Calculated properties

We ran r2SCAN+rVV10 on R-3m B6P(0001) on F-43m SiC(111)B, fit 2 and found that its work of separation is 5.30 J/m², its shortest distance across is 1.62 Å and its interface dipole is -0.316 eV. When La12 Ni6 Zn1 (space group Im-3) is calculated with r2SCAN meta-GGA, the plasma energy is 2.2 eV, the root mean square Fermi speed is 0.25 ×10⁶ m/s, the states of both spins at Fermi level is 0.85 per eV per atom, the electron phonon coupling lambda is 1.11, the transport electron phonon coupling is 1.14 and the phonon energy below which half of the transport coupling lies is 5.5 meV. We ran r2SCAN meta-GGA on F2 Fr1 K1 (space group R-3m) ((0001) biaxial strain, ε = -1.2%) and found that its static permittivity is 7.7. We ran r2SCAN meta-GGA on Cu1 Zr2 (space group C2/m) (under 7.5 GPa pressure) and found that its lowest optical phonon at the zone centre (negative if imaginary) is 100.8 cm⁻¹. We ran r2SCAN meta-GGA on Al1 Nb2 Ru3 (space group P4/mmm) and found that its volume is 15.0 Å³ per atom. When Pr2Zr2O7 (space group Fd-3m) is calculated with GW (G₀W₀@r2SCAN) (remark: 4f levels left out), the calculated band gap is 5.75 eV. We ran HSE06 hybrid DFT on a substitutional Li dopant in hcp silver (1 out of 36) and found that its density of states within about 0.4 eV of the Fermi level is 0.239 states/eV per atom. When interstitial I in Li2(OH)I (space group Pnma) is calculated with r2SCAN with HSE06 band edges, the unpaired electrons (charge +1) is 0.00, the unpaired electrons (charge 0) is 1 and the unpaired electrons (charge -1) is 0.00. We ran r2SCAN + spin-orbit coupling on n-type carriers in Ag1 Al2 Cu1 O4 (space group P-6m2) (remark: The undoped crystal's own electrons and holes change the coefficient by 10 μV/K or more up to 10¹⁸ per cm³ at 900 K, and the second set's often at heavier doping and lower temperature too. Those values hang on the gap, and on giving electrons and holes the same relaxation time. r2SCAN usually makes a gap too narrow. HSE06 gives these bands a gap of 2.34 eV) and found that its Seebeck coefficient at 600 K (doping 1e+18 per cm³) is -580 μV/K, its Seebeck coefficient at 600 K (doping 1e+19 per cm³) is -382 μV/K, its Seebeck coefficient at 600 K (doping 1e+20 per cm³) is -194 μV/K and its Seebeck coefficient at 600 K (doping 1e+21 per cm³) is -46 μV/K. We ran r2SCAN meta-GGA on Ir1 P2 Ru1 Y1 (space group I-4m2) and found that its bulk modulus is 191 GPa. We ran r2SCAN meta-GGA on Hf2 Mg2 Pt3 (space group R-3m) and found that its width of hyperbolic range is 0.00 eV and its mean interband ε2 from 800 to 2500 nm is 32. We ran r2SCAN+U+rVV10 on Br3 Fe1 K1 (space group Pnma) and found that its electron mass (along b) is 10 m_e. When C18H36F6N4NiO6S4 (space group P-1) is calculated with r2SCAN+rVV10, the volume is 8.8 Å³ per atom. When the (001) surface of ScPtZn2 (space group Pmmn) (ending in 2 Zn over Pt) is calculated with r2SCAN meta-GGA, the tensile surface stress averaged over directions is 2.8 N/m. When Nb2 Ru5 V1 (space group Pbam) is calculated with r2SCAN meta-GGA, the electrons per atom (filled shells, Nb 4d) is 4.0, the band centre from the Fermi level (filled shells, Nb 4d) is -3.29 eV, the electrons per atom (filled shells, V 3d) is 3.7, the band centre from the Fermi level (filled shells, V 3d) is -2.64 eV, the electrons per atom (filled shells, Ru 4d) is 7.3 and the band centre from the Fermi level (filled shells, Ru 4d) is -2.92 eV. When 121Sb Mössbauer spectroscopy of Ba3 O6 Sb1 (space group P2_1/c) is calculated with r2SCAN meta-GGA, the isomer shift against InSb (Sb) is 8.07 mm/s, the quadrupole coupling (Sb) is 1.48 mm/s, the field gradient Vzz (Sb) is -3.39 ×10²¹ V/m² and the field gradient's asymmetry (Sb) is 0.53. When Ir1 Mg1 Sc1 (space group I4mm) is calculated with r2SCAN meta-GGA, the electrons per atom (filled shells, Sc 3d) is 2.0, the band centre from the Fermi level (filled shells, Sc 3d) is -2.33 eV, the electrons per atom (filled shells, Ir 5d) is 8.3 and the band centre from the Fermi level (filled shells, Ir 5d) is -2.99 eV. We ran r2SCAN meta-GGA on Au3 Ge4 Ir1 La2 (space group P4mm) (remark: metallic, and in good metals electrons carry most of the heat) and found that its electronic thermal conductivity by Wiedemann Franz at 300 K is 26 W/(m K), its bulk over shear modulus is 2.78, its longitudinal sound speed is 3.94 km/s, its transverse sound speed is 1.94 km/s, its mean sound speed is 2.18 km/s, its Debye temperature is 238 K and its minimum lattice thermal conductivity is 0.58 W/(m K). When Ag2 Sc3 Zn7 (space group R-3m) is calculated with r2SCAN meta-GGA, the field gradient Vzz (Ag) is -2.65 ×10²¹ V/m² and the field gradient's asymmetry (Ag) is 0.00. When Cd5 S1 Se2 Te2 (space group R3m) (with the lattice vectors of Hg5SSe2Te2) is calculated with TASK, the calculated smallest direct gap is 1.369 eV. We ran r2SCAN meta-GGA on MgGeP2 (space group I-42d) and found that its volume is 22.1 Å³ per atom. We ran PET-OMat-S (machine-learned potential) on PdAu5Ga2Bi2 (space group P3m1) (remark: doubtful: it relaxed to a cell whose proportions differ from the given one's by over 8%) and found that its volume is 22.7 Å³ per atom. We ran HSE06 hybrid DFT on Au2 Ba1 Se4 Sn1 (space group I222) and found that its calculated band gap is 1.23 eV. When Au2 Ga1 In1 Te4 (space group I-4) (under 8 GPa pressure) is calculated with HSE06 hybrid DFT, the volume is 28.1 Å³ per atom. We ran HSE06 hybrid DFT on the (001) surface of SrV(AsO4)2 (space group C2/m) (ending in half a plane of Sr over O, from the bulk band edges) and found that its surface electron affinity is 2.63 eV. We ran r2SCAN+rVV10 on a random alloy of Sn0.619Mo0.381S2 (space group P-3m1) and found that its mixing energy is 40.5 meV/atom, its interaction parameter is 0.516 eV per shared site, its net spin moment is 0.10 μB/atom, its density is 4.42 g/cm³ and its volume above Vegard's law is 3.8 %. We ran DFT (PBEsol) on Ti1 W3 (space group Fm-3m) and found that its mean Fermi velocity is 5.909 10⁵ m/s, its Drude plasma energy (mean over directions) is 7.591 eV and its resistivity times mean free path, ρλ (mean over directions) is 6.238 10⁻¹⁶ Ω m². We ran DFT (PBEsol) on Ge1 Ir2 P2 Si1 (space group Pm) ((1+1) SL) and found that its elastic Debye temperature is 464.6 K. We ran r2SCAN meta-GGA on AcWN3 (space group R3c) and found that its quadrupole coupling size (N) is 0.560 MHz and its highest NQR line (N) is 0.497 MHz. We ran r2SCAN+rVV10 on Ag1 Cs2 S4 Ta1 (space group Fddd) (temperature: 300 K) and found that its lattice thermal conductivity within one 100 nm grain (a) is 0.67 W/(m K), its lattice thermal conductivity within one 100 nm grain (b) is 0.29 W/(m K) and its lattice thermal conductivity within one 100 nm grain (c) is 0.28 W/(m K). We ran AM05 on Ba1 F2 Pb1 Sb2 Zn2 (space group P4mm) ((1+1) SL) and found that its calculated band gap is 0.00 eV. When Ag1 C1 N1 O1 (space group Pm) (Pm configuration, 0% heteroatomic pairs) is calculated with HSE06+D3(BJ) (remark: doubtful: it includes the strain energy of another functional's geometry), the energy relative to the P21/m order is 258.7 meV/atom.